r²SCAN gives Ga2NiCo (space group P4/mmm, tetragonal) a magnetic moment of 0.87 μB per formula unit. LAK gives FrCrSe2 (space group R-3m) (remark: another spin order may be lower) a magnetic moment of 3.0 μB per formula unit.